We ran DFT-r2SCAN on Na4Mg4RhBi3 (001) (space group C2/m) (remark: on (001), next to Rh) and found that its ΔE‡_diss from CH4(g) (r²SCAN) is 0.66 eV, its DFT-r2SCAN reaction barrier for CH4 dissociation from the adsorbed molecular precursor is 0.76 eV, its transition-state (TS) energy for CH4 splitting at the r2SCAN level is 0.66 eV and its r2SCAN dissociative adsorption energy of CH4 (adjacent fragments) is -0.76 eV.